Computed values

* SrSbBiO6 (P312, No. 149): HISS theoretical band-gap energy 4.08 eV